Calculated properties

Calculations on SnTe2 (space group P-3m1) with hybrid DFT (HSE06) yield a calculated band-gap energy of 0.00 eV.
Calculations on SrPt(SO₄)₂ (space group No. 12) with DFT (r2SCAN) (remark: elastically unstable) yield a density ρ of 4.54 g/cm³.